crystal  symmetry  system  theory  remark  result
amorphous Ge0.35As0.3Se0.35  -  -  r2SCAN with HSE06's shift  a learned potential made the glass  refractive index at a wavelength of 1550 nm 3.500
manganese disilicide (MnSi2)  P4/mmm, #123  -  r2SCAN  -  volume-normalised absorption cross-section of a small spherical particle in water over 400–700 nm 7.5 μm²/μm³; volume-normalised absorption cross-section of a small spherical particle in water over 700–1350 nm 3.8 μm²/μm³
La3CuGe2  Pnma  -  r2SCAN  -  heat of formation -0.8 eV per atom
Cu2MnZrS4  Fmm2, #42  -  HSE06  -  average volume per atom 21 Å³ per atom
Cr2V2OF6  Fd-3m, #227  -  r2SCAN+U  -  modulus of the vanadium nuclear quadrupole coupling e²Qq/h 3.50 MHz; V NQR frequency ν_NQR (highest line) 0.750 MHz; principal EFG component Vzz at the O site -0.05 ×10²¹ V/m²; quadrupole asymmetry parameter for oxygen 0.00; modulus of the oxygen nuclear quadrupole coupling e²Qq/h 0.031 MHz; O NQR frequency ν_NQR (highest line) 0.009 MHz
Hf2TaSe3Te3  P3m1, #156  -  rVV10  -  D(E) averaged from about 0.4 eV below to about 0.4 eV above EF 0.385 states/eV per atom
CdSnSe2  P-1  neutral Sn vacancy (site 1 of 2), 24-atom cell, from the pure elements  PET-MAD-S 1.6 (machine-learned potential)  -  E_f 0.5 eV
Sm2BiO2  I4/mmm, #139  -  r2SCAN  -  free-carrier plasma energy without interband screening 4.55 eV; minimum unscreened ħω_p over polarizations 0.23 eV; lowest plasmon energy 2.22 eV; extent of the optically clear region above the plasmon energy 0.43 eV; total solar absorptance of an opaque surface 48 %; T_lum (film thickness 10 nm) 95 %
Ba3Bi2S7  I4/mmm, #139  -  mBEEF  -  calculated energy gap 0.0 eV
MgBe2N2  P-3m1, #164  -  r2SCAN  -  Pugh's ratio B/G 1.09; longitudinal sound velocity vL 12.0 km/s; vt 7.68 km/s; average sound velocity 8.44 km/s; Debye temperature θD 1279 K; theoretical minimum κL 3.9 W/m·K
Zr4In2N  I41/amd  neutral N vacancy  r2SCAN  -  net magnetic moment of the vacancy supercell relative to the pristine supercell 0.00 Bohr magnetons
ZnBe3Se4  P-43m  -  r2SCAN  -  mean on-site interatomic force constant (IFC) for Zn 129 N/m; mean on-site interatomic force constant (IFC) for Be 112 N/m; mean on-site interatomic force constant (IFC) for Se 162 N/m
Cs3In2Cl9  R-3c, #167  -  r2SCAN+rVV10  -  distance between the nearest indium and chlorine atoms 2.44 Å; distance between the nearest cesium and chlorine atoms 3.61 Å
FeSbSe  P21/c, #14  P_Se, in the growth that favours it most  r2SCAN with HSE06 band edges  -  formation energy (charge 0, Fermi level at VBM) 0.23 eV; formation energy (charge -1, Fermi level at VBM) 0.98 eV
ScHf5Si4  Amm2, #38  spin-orbit: if heavy  Eliashberg theory (on r2SCAN's linear response, with PBEsol's spin-orbit correction)  -  ξ0 (clean limit, r2SCAN + any SOC correction) 253 nm; λep⟨(ħω)²⟩ 308 meV²
Gd4CoCd  F-43m, #216  -  r2SCAN  -  5d orbital population per Gd atom (occupied states) 2.3; band center ε_5d − EF of occupied Gd states -1.45 eV; 4f orbital population per Gd atom (occupied states) 7.0; band center ε_4f − EF of occupied Gd states -5.41 eV; 3d orbital population per Co atom (occupied states) 7.9; band center ε_3d − EF of occupied Co states -1.84 eV
TaW6  R-3m  -  r2SCAN  -  ρph(300 K) in the ab plane 4.912 μΩ-cm; phonon resistivity ρph parallel to c at room temperature 4.867 μΩ-cm; λ 0.190; electronic mean free path at room temperature 23.82 nm
Ba2Ca2SbAsO  I4mm, #107  at 600 K  r2SCAN+rVV10  -  cubic force at classical thermal amplitudes (% of harmonic) 23; percent 4-phonon contribution to τ⁻¹ of heat-carrying phonons 15; 100 × κC/(κP + κC) 10
TlLuS2  R-3m, #166  -  r2SCAN  -  bulk elastic modulus 52 GPa
Nb6MoMn  I4/mmm, #139  -  r2SCAN  -  C11 223 GPa; C12 135 GPa; C13 118 GPa; C33 285 GPa; C44 44.8 GPa; C66 65.6 GPa
CaFe4Sb12  Im-3, #204  -  BEEF-vdW  -  longitudinal sound speed 4.37 km/s; vT 2.55 km/s; Debye temperature θD 292 K
Ti4PdAg  P4/mmm, #123  -  r2SCAN  -  average Bader charge of Pd -1.28 e; average Bader charge of Ag -0.99 e
Ba3Sn2(10-11)  R-3, #148  -  r2SCAN  -  E_vac − EF 2.6 eV
In4BP2As3  R3m, #160  -  PET-OMat-S (machine-learned potential)  -  average volume per atom 25 Å³ per atom
NiRhAs  P4/nmm  -  r2SCAN  -  phonon cut-off frequency ν_max 317 cm^-1; phonon band center 181 cm^-1; θD (from mean phonon frequency) 347 K; largest phonon band gap 0 cm^-1; ZPE 33.6 meV atom⁻¹; specific heat cv at 298 K 0.295 J g⁻¹ K⁻¹
Hf3TiCN3  Pmmm  -  MACE-MPA-0 (machine-learned potential)  -  lowest optical-branch frequency at the BZ center (negative for an imaginary mode) 110.1 cm^-1
Ba5CaAu4  C2/m, #12  -  r2SCAN  metallic, and in good metals electrons carry most of the heat  Pugh's ratio B/G 2.24; longitudinal sound velocity vL 2.28 km/s; vt 1.20 km/s; average sound velocity 1.35 km/s; Debye temperature θD 116 K; theoretical minimum κL 0.22 W/m·K
cubic spinel trigermanium tetranitride  -  -  r2SCAN  -  calculated energy gap 2.7 eV
Ca5ZnIn4  -  (110) surface slab, about 8 Å thick  mBEEF  -  E_vac − EF 3.5 eV
B11 TiAg  P4/nmm, #129  +0.8% uniaxial strain along [110]  HSE06  -  lowest optical-branch frequency at the BZ center (negative for an imaginary mode) 86.84 cm^-1
CsLiZnS2  I-4m2, #119  -  HSE06  -  calculated energy gap 3.8 eV
La2MnPt3Si4(001)  P-4m2, #115  La termination above Pt, 2 Si, Pt, La and Si  r2SCAN  -  E_vac − EF 2.6 eV